A Hf interstitial in Bi$_6$HfO$_8$(PO$_4$)$_2$ (space group C2) (in the growth that favours it most) was studied in r2SCAN with HSE06 band edges (remark: further charges may be stable), where its formation energy at the VBM for charge state +5 equals -5.70 eV, its formation energy at the VBM for charge state +4 equals -5.01 eV, its formation energy at the VBM for charge state +3 equals -2.93 eV, its formation energy at the VBM for charge state +2 equals -0.94 eV, its formation energy at the VBM for charge state +1 equals 2.71 eV and its formation energy at the VBM for charge state 0 equals 6.77 eV. Within DFT-r2SCAN, EuZnSbF (space group P4/nmm) is found to have a ⟨q$_{Bader}$⟩(Eu) of 1.57 e, a ⟨q$_{Bader}$⟩(Zn) of 0.33 e, a ⟨q$_{Bader}$⟩(Sb) of -1.04 e and a ⟨q$_{Bader}$⟩(F) of -0.86 e. Within r2SCAN+rVV10, C18H14F2N2Si (space group P-1) is found to have an average electron effective mass of 8.30 mₑ. Within DFT-r2SCAN, LaMgAg$_2$Al (space group I-4m2) is found to have a number of 5d electrons per lanthanum atom in filled states of 2.2, an occupied La 5d band centre relative to E$_F$ of -1.82 eV, a number of 4f electrons per lanthanum atom in filled states of 0.1, an occupied La 4f band centre relative to E$_F$ of -1.39 eV, a number of 4d electrons per silver atom in filled states of 9.8 and an occupied Ag 4d band centre relative to E$_F$ of -5.35 eV. Within DFT-r2SCAN, Rb$_2$CaCl$_4$ (space group I4/mmm) is found to have an E$_{form}$ of -2.5 eV per atom. An Al interstitial in α-aluminium trifluoride (space group R-3c) was studied in DD-RSH-CAM, where its (3+/+) thermodynamic transition level above the valence band edge equals 9.28 eV, its (3+/+) thermodynamic transition level below the conduction band edge equals 6.35 eV, its (+/0) thermodynamic transition level above the valence band edge equals 13.19 eV, its (+/0) thermodynamic transition level below the conduction band edge equals 2.45 eV, its (0/-) thermodynamic transition level above the valence band edge equals 13.22 eV and its (0/-) thermodynamic transition level below the conduction band edge equals 2.42 eV. Ag$_2$BeGeSe$_4$(103) surface (space group I-4) was studied in DFT-r2SCAN, where its surface energy per unit area equals 0.4 J/m2. Pb$_3$Bi$_2$S$_6$ (space group Cmcm) was studied in r2SCAN+rVV10, where its E$_{form}$ equals -0.6 eV per atom. Within DFT-r2SCAN, La$_2$MgIr$_3$Ge$_4$ (space group P-4m2) (remark: metallic, and in good metals electrons carry most of the heat) is found to have a bulk modulus divided by modulus of rigidity of 2.84, a longitudinal sound velocity of 4.38 km/s, a shear-wave speed c$_s$ of 2.15 km/s, a mean sound velocity v$_m$ of 2.41 km/s, a θ$_D$ of 267 K and a minimal lattice thermal conductivity (k$_{min}$) of 0.67 W/m-K. ZnRhF$_6$(01-12) surface (space group R-3) (F-terminated, with 2 F beneath) was studied in DFT-r2SCAN, where its μ$_{loc}$ (topmost Rh atoms) equals 0.56 μB. Os$_2$TiAl(103) surface (space group P4/mmm) was studied in DFT-r2SCAN, where its surface energy per unit area equals 3.0 J/m2. K$_6$BaO$_4$ (space group P6$_3$mc) was studied in DFT-r2SCAN, where its average volume of potassium atoms by Bader partitioning equals 21.2 Å3, its average volume of barium atoms by Bader partitioning equals 24.1 Å3 and its average volume of oxygen atoms by Bader partitioning equals 22.0 Å3. HfZrO$_4$ (hafnium zirconate) (space group Pmmn) (+2.25% shear strain between [010] and [100]) was studied in DFT-r2SCAN, where its lowest optical-branch frequency at the BZ center (negative for an imaginary mode) equals 28.73 1/cm. Zr$_2$InN(10-10) (P6$_3$/mmc)/AlGaN$_2$(010) (Pmc2$_1$) [wurtzite (10-10)] was studied in r2SCAN+rVV10 (remark: this method failed a lab check: work of separation), where its W$_{sep}$ equals 1.56 J/m2. Pt$_2$ZnIn$_2$ (space group Immm) was studied in DFT-r2SCAN, where its lightness in the CIE L*a*b* color space equals 79, its CIELAB a* equals 2, its CIE 1976 b* coordinate equals 9 and its chroma C* equals 9. Ca$_3$Mg$_4$La(110) surface (space group P4/mmm) (13.8 Å film) was studied in DFT-PBEsol (remark: doubtful), where its density of electronic states g(E) within roughly 0.2 eV on either side of the Fermi level equals 1.111 states/eV per atom. Within DFT-r2SCAN, SrIn2S4 (space group I422) is found to have a lowest optical-branch frequency at the BZ center (negative for an imaginary mode) of 50.72 1/cm, an average ε$_∞$ of 5.082, a directionally averaged long-wavelength refractive index of 2.254 and a refractive index difference n$_e$ − n$_o$ of 0.277. Y$_4$Ga$_2$Te (space group I-42d) was studied in DFT-r2SCAN, where its number of 5s electrons per tellurium atom in filled states equals 1.6, its occupied Te 5s band centre relative to E$_F$ equals -12.67 eV, its number of 5p electrons per tellurium atom in filled states equals 4.4 and its occupied Te 5p band centre relative to E$_F$ equals -4.44 eV. Within DFT-r2SCAN, K$_2$NaPuO$_5$ (space group Immm) is found to have a shortest Pu–O bond length of 1.93 angstrom, a shortest K–O bond length of 2.63 angstrom and a shortest Na–O bond length of 2.93 angstrom. Within r2SCAN+DMFT at 600 K, Ba$_2$VO$_4$ (space group P2$_1$/c) is found to have a proportion of states on the magnetic ions at the poorer edge of the DMFT band gap, defined as 0 if the gap is absent or set by a broad band of 76 %. HgGeTeO$_6$ (space group P312) was studied in DFT-HSE06, where its computed band gap equals 2.4 eV. C$_{14}$H$_{10}$HgN$_6$S$_2$ (space group C2/c) was studied in r2SCAN+rVV10, where its energy separation ΔE to the next valence band equals 0.00 eV. Ti$_4$Nb$_3$In (space group P4/mmm) was studied in DFT-r2SCAN, where its imaginary part of the dielectric constant due to interband transitions at 3 eV equals 17 and its imaginary part of the dielectric constant due to interband transitions at 5 eV equals 9.7. Within DFT-HSE06, Ga in place of Si at the interface of Y3Si5(0001) on Si(111) (1.3×10¹⁴ per cm²) (remark: a nearly equal site gives another shift; the reference site may not be converged; an idealized interface; the same calculation in r2SCAN failed its lab check) is found to have an E$_{seg}$ (from bulk Si) of -1.00 eV, an energy to transfer the dopant from the Y$_3$Si$_5$ interior to the interface of 0.07 eV and a relative solute energy in bulk Y$_3$Si$_5$ (solute in bulk Si taken as zero) of -1.07 eV. Within r2SCAN+SOC, Ti$_6$PtAl (space group Pm-3) is found to have a cell volume per atom of 16 A^3/atom. BaSrNb$_4$O$_{12}$ (SBN50) (space group P4/mmm) was studied in DFT-r2SCAN, where its number of 5p electrons per barium atom in filled states equals 5.9, its centroid of the occupied Ba 5p PDOS (E$_{VBM}$ = 0) equals -10.36 eV, its number of 4d electrons per niobium atom in filled states equals 2.5, its centroid of the occupied Nb 4d PDOS (E$_{VBM}$ = 0) equals -3.74 eV, its number of 2p electrons per oxygen atom in filled states equals 4.9 and its centroid of the occupied O 2p PDOS (E$_{VBM}$ = 0) equals -2.32 eV. Within DFT-PBEsol, Mg2Cd4TeSSe4 (space group C2/m) is found to have a bulk modulus K of 66 GPa. Within DFT-r2SCAN, SrCaSF$_2$ (space group I4mm) (1 + 1 superlattice) is found to have a cell volume per atom of 18 A^3/atom. PtIn$_2$(110) (Fm-3m)/NiSi(111) (Pnma) was studied in r2SCAN+rVV10, where its W$_{sep}$ equals 2.41 J/m2, its shortest distance across the interface equals 2.37 angstrom and its contact potential across the interface equals -0.0505 eV. Within r2SCAN+rVV10, InZr$_4$Te$_8$ (space group R-3m) is found to have a plasma frequency of 2.01 eV, a root-mean-square Fermi velocity of 3.74 ×10⁵ m/s, a resistivity–mean free path product (ρλ) of 47.9 ×10⁻¹⁶ Ω m², a min. plasma freq. of 0.84 eV, a largest intraband plasma frequency of 2.39 eV and a figure of merit ρλ along the optimal transport axis of 34.4 ×10⁻¹⁶ Ω m². Na on K's site in KNaSmTaO5 (space group P4/nmm) was studied in r2SCAN with HSE06 band edges, where its 300 K emission peak width (FWHM) for capture of a CBM electron by the +1 charge state equals 0.81 eV. Within DFT-r2SCAN, KNiNp$_2$S$_4$ (space group Cmcm) is found to have a saturation magnetic polarisation J$_s$ of 0.44 T and a Fermi-level spin polarization of 100 %.